We ran DFT (r2SCAN) on Gd4PdGa12 (Im-3m) and found that its N_5d(E_F) of Gd in states/(eV·Gd atom) is 0.23, its N_4f(E_F) of Gd in states/(eV·Gd atom) is 0.037, its N_4d(E_F) of Pd in states/(eV·Pd atom) is 0.082, its N_4s(E_F) of Ga in states/(eV·Ga atom) is 0.044 and its N_4p(E_F) of Ga in states/(eV·Ga atom) is 0.13.

We ran r²SCAN+U+rVV10 on MnAuBr6 (C2/m, #12) and found that its electron mass 20° off the a-axis is 1.1 mₑ, its effective mass of electrons at an angle of 20° to the normal of the ab plane is 2.8 mₑ and its effective electron mass in the b direction is 3.4 mₑ.

We ran DFT (r2SCAN) on HfCuSiAs (P4/nmm, #129) and found that its λ at the reflectance dip is 650 nm and its dip reflectance is 44 %.

When ScBr3 (R-3) is calculated with r²SCAN+rVV10, the mass per unit volume is 3.94 g/cm³, the energy relative to the most stable decomposition products is -343 meV atom⁻¹ and the energy of cohesion is 4.10 eV/atom. In the lab, it shows a density of 3.93 g/cm³ and a cohesive energy of 3.68 eV per atom (heats of formation).

When double perovskite Ca3WO6 is calculated with r²SCAN shifted to the HSE06 gap, the long-wavelength refractive index is 2.02, the high-frequency dielectric constant ε_∞ is 4.07, the refractive index at 589 nm is 2.07, the birefringence Δn at long wavelengths is 0.029, the optical birefringence at 589 nm is 0.032 and the Abbe's number is 27.

When C11H15NO2 (P2_1, #4) is calculated with hybrid DFT (HSE06), the calculated direct band gap is 4.21 eV and the calculated energy gap including spin-orbit interaction is 4.21 eV.

When Li3OsH7 (Cm, #8) is calculated with DFT (r2SCAN), the energy offset between the first and second valence bands is 0.06 eV.

We ran DFT (r2SCAN) on CaAu2GaGe (P4/nmm, #129) and found that its cell volume per atom is 20.3 Å^3/atom.

When Au2ZnAl (C2/m, #12) is calculated with DFT (r2SCAN), the calculated energy gap including spin-orbit interaction is 0.00 eV.

When N on O's site next to Si on La's site in hexagonal La2O3 (P-3m1) is calculated with PBE0 (remark: the host may rearrange around N_O(+1)), the association energy for N(O)[+] + Si(La)[+] -> (N(O)–Si(La))[2+] (energy released on pairing) is 0.70 eV.

When trechmannite AgAsS2 is calculated with r²SCAN shifted to the HSE06 gap, the calculated absorption onset relative to the band gap is 0.15 eV, the direct absorption onset at α = 10 μm⁻¹ is 3.01 eV, the absorption coefficient at 589 nm from direct transitions is 0.00 per μm and the ideal PCE at 0.5 μm absorber thickness (direct transitions only) is 11.3 %.

We ran DFT (r2SCAN) on HfWCr (Imma, #74) and found that its volume scaling exponent of the magnetic moment is 11.8 and its inverse volume compressibility is 171 GPa.

When Sc2FeZn4Ge2 (I4/mmm, #139) (on the lattice of Sc2FeAl4Ge2) is calculated with vdW-DF2, the magnetization M is 0.23 μB/atom.

We ran MACE-MPA-0 (machine-learned potential) on Sr2HfPtO6 (Fm-3m, #225) (at 2.5 GPa) and found that its cell volume per atom is 13.2 Å^3/atom.

When RbNa2BiF6 (R3, #146) is calculated with DFT (r2SCAN), the m_h* (ab plane) is 20 mₑ and the c-axis hole mass m_h,c is 11 mₑ.

When L21 Rh2CuSn(110) (terminated by Rh2CuSn over Rh2CuSn) is calculated with DFT (r2SCAN), the work function is 4.72 eV.

When Fe2Pt3Pd7 (C2/m, #12) (+1.8% shear strain between [010] and [100]) is calculated with DFT (PBEsol), the magnetization M is 0.76 μB/atom.

When LiMg2AlSe4 (I-4) is calculated with optB88-vdW, the modulus of rigidity (Hill average) is 17.89 GPa, the VRH-averaged elastic modulus E is 47.15 GPa, the elastic tensor component C11 is 57.71 GPa, the elastic tensor component C12 is 37.33 GPa and the elastic tensor component C13 is 35.49 GPa.

When 4H-AlN is calculated with GW (G0W0 from r²SCAN), the calculated direct band gap is 6.32 eV, the quasiparticle weight at the valence band maximum is 0.80 and the renormalisation factor Z at the conduction-band minimum is 0.84. Measurements on AlN (4H, P63mc) find a band gap of 5.9 eV (film, 298 K, approximate value, epitaxial layer on 4H-SiC, reflectance spectra).

When K2NiSnO4 (C2, #5) is calculated with hybrid DFT (HSE06), the calculated energy gap is 2.97 eV.

We ran DFT (r2SCAN) on Mn2Ni9Zn (P4/mmm) and found that its imaginary part of the dielectric constant due to interband transitions at 0.5 eV is 56, its imaginary part of the dielectric constant due to interband transitions at 0.75 eV is 48, its imaginary part of the dielectric constant due to interband transitions at 1 eV is 38, its imaginary part of the dielectric constant due to interband transitions at 1.25 eV is 33, its imaginary part of the dielectric constant due to interband transitions at 1.5 eV is 23 and its imaginary part of the dielectric constant due to interband transitions at 2 eV is 27.

We ran r²SCAN+U on LaCo3Cr4O12 (Im-3, #204) and found that its largest on-site spin moment (sphere-integrated) is 2.32 Bohr magnetons.

We ran r²SCAN+rVV10 on C5H6N10O (P-1, #2) and found that its electron DOS effective mass is 11 mₑ, its effective density of states for electrons at room temperature is 9.6e+20 cm⁻³, its CB1–CB2 separation is 0.21 eV, its m_h* (DOS) is 22 mₑ, its effective density of states in the valence band at room temperature is 2.6e+21 cm⁻³ and its energy offset between the first and second valence bands is 0.05 eV.

We ran DFT (r2SCAN) on C on O's site in amorphous Ta2O5 (mean over sites, Fermi level at the valence band's top, against graphite and O2 molecules) (remark: the same calculation in HSE06 failed its lab check; a learned potential made the glass) and found that its E_f (q = +2) is 2.35 eV, its E_f (q = +1) is 4.92 eV, its E_f (q = 0) is 7.48 eV, its E_f (q = -1) is 10.29 eV and its E_f (q = -2) is 12.63 eV.